Computed values

Calculations on NaSnN (P6₃mc) with r2SCAN+rVV10 yield an in-plane (ab) electron effective mass of 0.24 m_0 and an effective electron mass in the c direction of 0.22 m_0.
With PBEsol, we obtain for ThHfN₂ (R3̄m) a volume per atom of 14 Å³/atom.